{"formula": "CsAuBr6", "sg": "P-1", "xc": "r2SCAN+rVV10", "conventional cell volume [Å³]": 270.1, "number of atoms in the cell": 8}